| Formula | Space group | Theory | Remark | Result |
|---|---|---|---|---|
| Ti4ZnSiN2 | P-6m2 | DFT (r2SCAN) | - | G 106 GPa; Young's modulus E 263 GPa; Poisson coefficient 0.24; crystal density 5.14 g/cm^3; bulk modulus B 169 GPa; universal anisotropy index A^U 0.04 |
| amorphous Ti39Si37Hf24 oxide | - | r2SCAN+rVV10 | a learned potential made the glass | mass per unit volume 4.585 g/cm^3; elastic modulus 99.606 GPa; average cation coordination number 5.010; mean bond length 1.883 Å; formation energy E_f -3.245 eV/atom |